- AgCl (P6<sub>3</sub>mc): GGA-PBE unit cell volume (4 atoms) 110.9 Å³
- BaHgTe<sub>2</sub> (I-42d): r2SCAN+rVV10 unit cell volume 586.2 Å³, number of formula units Z 4
- SrLaO<sub>2</sub>Br (Cmcm): r2SCAN+D3 unit cell volume (20 atoms) 447.0 Å³, volume per atom 22.35 Å³
- LuNiCu<sub>4</sub> (F-43m): r²SCAN unit cell volume 322.1 Å³, number of atoms in the cell 24, volume per atom 13.42 Å³
- Zn<sub>2</sub>SnS<sub>4</sub> (I-4): r2SCAN+rVV10 unit cell volume (Z = 2) 306.9 Å³, volume per atom 21.92 Å³
- Co<sub>3</sub>Pt<sub>4</sub>Cu (P4/mmm): GGA-PBEsol unit cell volume 104.3 Å³, number of formula units Z 1, volume per atom 13.04 Å³
- LuY<sub>2</sub>O<sub>4</sub>I (Cmcm): HSE unit cell volume (32 atoms) 557.8 Å³, volume per atom 17.43 Å³
- ScMnGa (P6<sub>3</sub>/mmc): r²SCAN unit cell volume (Z = 2) 105.8 Å³